{"formula": "Sb4GaNAs4", "sg": "I-4", "xc": "hybrid DFT (HSE06)", "density of states within about 0.2 eV of the Fermi level [states/eV per atom]": 0.047}
{"formula": "V4RhPt", "sg": "F-43m", "xc": "PET-OMAD-S (machine-learned potential)", "volume [Å³ per atom]": 13.0}
{"formula": "MAX-phase Mo2GaC", "xc": "DFT (r2SCAN)", "plasma energy [eV]": 5.2, "root mean square Fermi speed [×10⁶ m/s]": 0.50, "states of both spins at Fermi level [per eV per atom]": 0.55, "electron phonon coupling lambda": 0.86, "transport electron phonon coupling": 0.86, "phonon energy below which half of the transport coupling lies [meV]": 19}
{"formula": "Cu2HgGeSe3S", "sg": "Cm", "case": "p-type carriers", "xc": "r²SCAN + spin-orbit coupling", "remark": "The undoped crystal's own electrons and holes change the coefficient by 10 μV/K or more up to 10¹⁹ per cm³ at 300 K, up to 10²⁰ at 600 K and up to 10²⁰ at 900 K, and the second set's often at heavier doping and lower temperature too. Those values, of which some even have their sign reversed, hang on the gap, and on giving electrons and holes the same relaxation time. r2SCAN usually makes a gap too narrow. HSE06 gives these bands a gap of 0.58 eV", "Seebeck coefficient at 600 K (doping 1e+18 per cm³) [μV/K]": -54, "Seebeck coefficient at 600 K (doping 1e+19 per cm³) [μV/K]": 38, "Seebeck coefficient at 600 K (doping 1e+20 per cm³) [μV/K]": 241, "Seebeck coefficient at 600 K (doping 1e+21 per cm³) [μV/K]": 118}
{"formula": "C6H10Cl2N2", "sg": "P-1", "xc": "r²SCAN+rVV10", "electrons per atom (filled shells, C 2p)": 2.8, "band centre from the valence band top (filled shells, C 2p) [eV]": -5.09, "electrons per atom (filled shells, H 1s)": 0.6, "band centre from the valence band top (filled shells, H 1s) [eV]": -6.09, "electrons per atom (filled shells, N 2p)": 3.7, "band centre from the valence band top (filled shells, N 2p) [eV]": -6.92}
{"formula": "Sr3(BO3)P", "sg": "P6_3/mmc", "xc": "DFT (r2SCAN)", "nearest neighbours (B–O) [Å]": 1.38, "nearest neighbours (Sr–O) [Å]": 2.52, "nearest neighbours (Sr–P) [Å]": 3.19}
{"formula": "AuSn2Bi", "sg": "C2/m", "xc": "hybrid DFT (HSE06)", "volume [Å³ per atom]": 26.7}
{"formula": "In2Se3", "sg": "R-3c", "xc": "r²SCAN+rVV10", "interband ε2 (0.5 eV)": 1.2, "interband ε2 (0.75 eV)": 1.4, "interband ε2 (1 eV)": 1.7, "interband ε2 (1.25 eV)": 2.0, "interband ε2 (1.5 eV)": 2.1, "interband ε2 (2 eV)": 2.4}
{"formula": "Mg5(BO3)3F", "sg": "Pnma", "xc": "DFT (r2SCAN)", "remark": "without LO-TO splitting", "highest zone-center phonon frequency [cm⁻¹]": 1326}
{"formula": "YCuAl", "sg": "Pnma", "xc": "DFT (r2SCAN)", "electrons per atom (filled shells, Y 4d)": 2.1, "band centre from the Fermi level (filled shells, Y 4d) [eV]": -2.10, "electrons per atom (filled shells, Cu 3d)": 9.7, "band centre from the Fermi level (filled shells, Cu 3d) [eV]": -3.34, "electrons per atom (filled shells, Al 3p)": 2.6, "band centre from the Fermi level (filled shells, Al 3p) [eV]": -2.14}
{"formula": "CoNi12Rh3", "sg": "P4/mmm", "xc": "r²SCAN + spin-orbit coupling", "orbital moments (spins along c, Co) [μB]": 0.076, "orbital moments (spins along a, Co) [μB]": 0.079}
{"formula": "alpha-Mg2V2O7", "sg": "P2_1/c", "case": "molybdenum substitutional on vanadium (Mo_V), on the 4e position, fractional coordinates 0.36, 0.74, 0.03", "xc": "r²SCAN with HSE06 band edges", "remark": "further charges may be stable", "emission width at 300 K (hole capture at charge 0) [eV]": 0.55}